Calculated properties

crystal, space group, functional, result
NiAg3, I4/mmm, HISS, conventional cell volume (8 atoms) 126.3 Å³; volume per atom 15.79 Å³
GaAlO3, R32, r2SCANh, "conventional cell volume (hexagonal axes, Z = 24) 1079 Å³"
KMg4P3, "P4/mmm, tetragonal", r2SCAN, conventional cell volume 189.3 Å³; number of atoms in the cell 8; volume per atom 23.66 Å³
La2CuGa3Al4, "P-4m2, tetragonal", r2SCAN, conventional cell volume (Z = 1) 198.6 Å³; volume per atom 19.86 Å³